EuCsI<sub>3</sub> in P4/mbm by r²SCAN+rVV10 → magnetic moment per formula unit 0.00 μB
RhVGe in Pnma by r²SCAN → total spin moment per formula unit 0.00 μB
Ga<sub>2</sub>Ac in P6/mmm by PBEsol → net magnetic moment 0.00 μB per formula unit
Li2CdCl4 in R-3m by r²SCAN+rVV10 → total magnetic moment 0.00 μB per formula unit
ErBeAl in P63mc by r²SCAN (remark: 4f moments left out) → magnetic moment per formula unit 0.00 μB
Al<sub>2</sub>ZnO<sub>4</sub> spinel in Fd-3m by HSE06 → total spin moment per formula unit 0.00 μB
MnSrO<sub>3</sub> in P6<sub>3</sub>/mmc by r²SCAN (remark: not the ground state) → magnetic moment per formula unit 3.0 μB
YFe6Ge6 in Immm by r²SCAN → total magnetic moment 0.00 μB per formula unit